Simulation summary

When F on O's site in Sb2O3 [Fd-3m] is calculated with the study of a defect (r2SCAN+rVV10, against HSE06's band edges), the ΔE$_{f}$ of the defect at midgap under optimal growth conditions for its formation is 0.06 eV.

We ran the study of a defect (r2SCAN+rVV10, against HSE06's band edges) on the F$_{O}$ defect in OTeTh [P4/nmm, tetragonal] and found that its ΔE$_{f}$ of the defect at midgap under optimal growth conditions for its formation is -0.48 eV.

We ran the study of a defect (r2SCAN, against HSE06's band edges) on the Ni$_{Cu}$ defect in kesterite Cu$_{2}$S$_{4}$SiZn [I$\bar{4}$, tetragonal] and found that its ΔE$_{f}$ of the defect at midgap under optimal growth conditions for its formation is 0.44 eV.

We ran the study of a defect (r2SCAN, against HSE06's band edges) on the P$_{N}$ defect in GaN$_{4}$PZn$_{2}$ [I$\bar{4}$, tetragonal] and found that its ΔE$_{f}$ of the defect at midgap under optimal growth conditions for its formation is 2.42 eV and its formation energy of the defect on its preferred site (Fermi level at midgap, most favourable chemical potentials) is 2.42 eV.

We ran the study of a defect (r2SCAN+rVV10, against HSE06's band edges) on the H$_{i}$ defect in α-SeSn [Pnma, orthorhombic] and found that its ΔE$_{f}$ of the defect at midgap under optimal growth conditions for its formation is 1.55 eV.

When the N$_{i}$ defect in palladium silicide PdSi$_{64}$ [P$\bar{4}$3m, cubic] is calculated with the study of a defect (r2SCAN, against HSE06's band edges), the ΔE$_{f}$ of the defect at midgap under optimal growth conditions for its formation is 2.25 eV and the midgap interstitial formation energy E$_{form}$ relative to the elemental phase is 0.01 eV.

We ran the study of a defect (r2SCAN, against HSE06's band edges) on Ca on La's site in LaV3O9 [P21/m] and found that its ΔE$_{f}$ of the defect at midgap under optimal growth conditions for its formation is 1.02 eV.

When the Ni$_{i}$ defect in magnesium beryllium tin arsenide MgBeSn$_{2}$As$_{4}$ [I$\bar{4}$, tetragonal] is calculated with the study of a defect (r2SCAN+rVV10, against HSE06's band edges), the ΔE$_{f}$ of the defect at midgap under optimal growth conditions for its formation is 1.66 eV and the midgap interstitial formation energy E$_{form}$ relative to the elemental phase is 1.12 eV.

We ran the study of a defect (r2SCAN, against HSE06's band edges) on Na on Hg's site in Hg2SnSiP4 [I-4] and found that its ΔE$_{f}$ of the defect at midgap under optimal growth conditions for its formation is 0.97 eV.

When Cu on Ge's site in GeAs2Se4 [R-3m] is calculated with the study of a defect (r2SCAN+rVV10, against HSE06's band edges), the ΔE$_{f}$ of the defect at midgap under optimal growth conditions for its formation is -0.49 eV and the formation energy of the defect on its preferred site (Fermi level at midgap, most favourable chemical potentials) is -0.49 eV.

We ran the study of a defect (r2SCAN, against HSE06's band edges) on the Cl$_{i}$ defect in barium strontium titanium oxide Ba$_{7}$SrTi$_{8}$O$_{24}$ [I4mm, tetragonal] and found that its ΔE$_{f}$ of the defect at midgap under optimal growth conditions for its formation is 6.26 eV.

When the Au$_{i}$ defect in hafnium zirconium oxide HfZrO$_{4}$ [P$\bar{1}$, triclinic] is calculated with the study of a defect (r2SCAN, against HSE06's band edges), the ΔE$_{f}$ of the defect at midgap under optimal growth conditions for its formation is 5.46 eV and the Au_i formation energy (E$_{F}$ at midgap, elemental Au reference) is 5.46 eV.